DFT results

| crystal | symmetry | case | theory | remark | deepest defect energy level (above the VBM or below the CBM, whichever is closer) [eV] | acceptor energy level EA measured from the top of the valence band [eV] |
|---|---|---|---|---|---|---|
| magnesium nitride chloride | #166 | S on the Cl site (S_Cl) | r2SCAN+rVV10, against HSE06's band edges | with a trapped carrier that spread in a larger cell | 0.38 | 0.38 |